Calculated properties

formula	space group	case	theory	Li binding energy (one added atom) [eV]	insertion voltage for a single Li atom [V]	volume change on inserting one Li atom [Å3]	Δμ$_{tot}$ of the cell upon incorporation of a single Li atom [μ_B]
Hf3C2N	P-3m1	interstitial Li	r²SCAN	-4.09	-4.09	8.3	0.00